crystal & space group & case & functional & remark & elastic Debye temperature θD [K] \\
\hline
Ca2Li2SeTeF2 & P4mm & - & HSE06 & - & 339.9 \\
NaBiS2 & R3m & - & PBEsol & - & 218.4 \\
GaAl5P3Sb3 & Pmm2 & - & PBEsol & - & 354.3 \\
TaRuCo2 & I4/mmm & - & r2SCAN & - & 468.9 \\
CuNiO2 & Pmmm & 3 + 3 superlattice & r2SCAN & - & 374.4 \\
Sc2LaCu & P4mm & - & PBEsol & - & 241.2 \\
Rb2KTaNb2O9 & P3m1 & - & N12 & - & 317.6 \\
Hf3Sc2In3 & Immm & - & PBEsol & - & 271.2 \\
KGe2H3O5 & P1 & - & PBEsol & - & 298.3 \\
ScTiAu2 & Pmm2 & 1 + 1 superlattice & r2SCAN & doubtful & 220.6 \\
Mg5Ag6Cd & Immm & - & r2SCAN & - & 284.0 \\
La2BiSbO4Te2 & Amm2 & - & PBEsol & - & 260.3 \\
CaSn2S3 & P-3m1 & - & PBEsol & - & 320.0 \\